First-principles data

12R-Ba4CeMn3O12
functional: r²SCAN+U
vibrational entropy (50 K): 44 J/(mol K)
vibrational entropy (100 K): 138 J/(mol K)
vibrational entropy (200 K): 318 J/(mol K)
vibrational entropy (298 K): 464 J/(mol K)
vibrational entropy (600 K): 774 J/(mol K)
vibrational entropy (1000 K): 1018 J/(mol K)

Hf5Ga2C3 (space group R-3m)
functional: r2SCAN
vibrational entropy (50 K): 26 J/(mol K)
vibrational entropy (100 K): 91 J/(mol K)
vibrational entropy (200 K): 197 J/(mol K)
vibrational entropy (298 K): 274 J/(mol K)
vibrational entropy (600 K): 431 J/(mol K)
vibrational entropy (1000 K): 554 J/(mol K)

Y3ScO6 (space group Ia-3)
functional: r2SCAN
vibrational entropy (50 K): 7 J/(mol K)
vibrational entropy (100 K): 37 J/(mol K)
vibrational entropy (200 K): 117 J/(mol K)
vibrational entropy (298 K): 189 J/(mol K)
vibrational entropy (600 K): 342 J/(mol K)
vibrational entropy (1000 K): 465 J/(mol K)

Ac2O2Se (space group P-3m1)
functional: r2SCAN
vibrational entropy (50 K): 19.0 J/(mol K)
vibrational entropy (100 K): 56.5 J/(mol K)
vibrational entropy (200 K): 117.5 J/(mol K)
vibrational entropy (298 K): 161.0 J/(mol K)
vibrational entropy (600 K): 243.5 J/(mol K)
vibrational entropy (1000 K): 306.5 J/(mol K)